First-principles data

naphthalene (C10H8), under 1.5 GPa pressure by r²SCAN+D3(BJ) → largest H–ligand distance in the first coordination shell 1.084 Å, relative volume variation -9.042 %